Formula; Symmetry; Functional; Result
ZrMoCN; R3m; PET-MAD-S 1.6 (machine-learned potential); unit cell volume (hexagonal axes, 12 atoms) 136.0 Å³
alpha-sodium iridate; -; rev-vdW-DF2; "unit cell volume 273.8 Å³; number of atoms in the cell 24; volume per atom 11.41 Å³"